{"formula": "tetragonal SiO₂", "sg": "I4/mmm", "xc": "DFT (r2SCAN)", "unit-cell volume [Å³]": 418.4, "number of formula units Z": 8}
{"formula": "Al₂ZnO₄ spinel", "sg": "Fd3̄m", "xc": "DFT-PBEsol", "unit-cell volume [Å³]": 531.0, "number of formula units Z": 8}
{"formula": "NiMnF6", "sg": "R-3", "xc": "r2SCAN+U", "unit-cell volume (hexagonal axes) [Å³]": 275.3, "number of formula units Z": 3}
{"formula": "tetragonal BaTiO3", "sg": "P4mm", "xc": "PET-OMat-S+D3(BJ) (machine-learned potential)", "unit-cell volume (Z = 1) [Å³]": 65.44}